Simulation summary

1. Sn2Mg4BaSi [P4/mmm]: PET-MAD-S 1.6 (machine-learned potential) conventional cell volume 208.7 Å³, number of formula units Z 1
2. TaCaN2 [P63/mmc]: r2SCAN cell volume V (Z = 2) 95.92 Å³
3. NbLuO4 [P-4m2]: PBEsol volume of the conventional unit cell 65.08 Å³, number of formula units Z 1, volume per atom 10.85 Å³
4. Al2SSe [P-6m2]: r2SCAN+D4 volume of the conventional unit cell (8 atoms) 188.1 Å³, volume per atom 23.51 Å³
5. Ga6P3As2Sb [P1]: PBEsol (remark: doubtful: it relaxed to a cell whose proportions differ from the given one's by over 8%) unit cell volume (Z = 1) 266.4 Å³, volume per atom 22.20 Å³
6. Ir2Cr2Sr3O12 [Pn-3m]: r2SCAN unit cell volume (38 atoms) 457.5 Å³, volume per atom 12.04 Å³
7. K2CaS2O8 [R-3m]: r2SCAN volume of the unit cell (hexagonal axes, 39 atoms) 513.6 Å³
8. stannite-type InMn2CuSe4 [I-42m]: r2SCAN volume of the unit cell 394.8 Å³, number of atoms in the cell 16
9. GaAlCu2O4 [P-3m1]: PBE unit cell volume (8 atoms) 86.98 Å³
10. reidite (ZrSiO4) [I41/a]: rigid-ion Morse (force field) cell volume (Z = 4) 238.5 Å³, volume per atom 9.936 Å³
11. PdV2CaO8 [P-3]: PBEsol unit-cell volume (Z = 1) 161.4 Å³, volume per atom 13.45 Å³
12. UO2Cl2 [R-3m]: r2SCAN+D3(BJ) cell volume (hexagonal axes) 293.9 Å³, number of atoms in the cell 15
13. Ti2Pt2GeSi [P-4m2]: revTPSS cell volume V (6 atoms) 102.1 Å³
14. Hf2GaMg2Lu3O12 [I41/acd]: r2SCAN unit cell volume 1946 Å³, number of formula units Z 8
15. ReOF3 [P42/mnm]: r2SCAN+rVV10 cell volume V (Z = 4) 245.4 Å³
16. VNbTa2Se16 [I422]: SevenNet-l3i5 (machine-learned potential) volume of the conventional unit cell (Z = 2) 930.8 Å³, volume per atom 23.27 Å³
17. AcLi2BS4 [I-42m]: PET-OMat-S+D3(BJ) (machine-learned potential) conventional cell volume 287.4 Å³, number of atoms in the cell 16
18. WPbBa2O6 [I4/m]: PBEsol cell volume V 317.6 Å³, number of atoms in the cell 20, volume per atom 15.88 Å³
19. Tl4SrBaO4 [P2/m]: SevenNet-0+D3(BJ) (machine-learned potential) unit cell volume 221.3 Å³, number of formula units Z 1
20. TeSe2 [C2/m]: r2SCAN+rVV10 unit-cell volume 192.7 Å³, number of formula units Z 2, volume per atom 32.12 Å³
21. CaIrO3 [Pnma]: r2SCAN+rVV10 cell volume (20 atoms) 226.2 Å³
22. AgCo2Ta2 [P4/mbm]: r2SCAN unit cell volume (Z = 2) 145.7 Å³
23. AlGa6N3As4 [Imm2]: MACE-MPA-0 (machine-learned potential) volume of the conventional unit cell (28 atoms) 501.4 Å³, volume per atom 17.91 Å³
24. WCaSe4 [I41/a]: PBEsol unit cell volume 643.0 Å³, number of atoms in the cell 24
25. GeC [R-3m]: PBE+D3(BJ) volume of the conventional unit cell (hexagonal axes) 185.9 Å³, number of formula units Z 6
26. Ta2FeRu3Al2 [P-4m2]: r2SCAN unit cell volume (8 atoms) 112.8 Å³, volume per atom 14.10 Å³
27. ErPdSb [F-43m]: vdW-DF3-opt2 conventional cell volume 275.5 Å³, number of formula units Z 4, volume per atom 22.96 Å³
28. NiFe3 [P63/mmc]: MEAM (force field) (remark: not the ground state) volume of the unit cell (Z = 2) 94.02 Å³
29. ZnBi2Se4 [Fd-3m]: r2SCAN cell volume V 1593 Å³, number of atoms in the cell 56, volume per atom 28.44 Å³
30. AgPt5Se [P4/mmm]: r2SCAN+rVV10 unit cell volume 114.1 Å³, number of formula units Z 1
31. orthorhombic MnEuO3: LDA unit cell volume 206.6 Å³, number of atoms in the cell 20
32. Fe2Al2Si3 [I4/mmm]: r2SCAN cell volume V (14 atoms) 186.6 Å³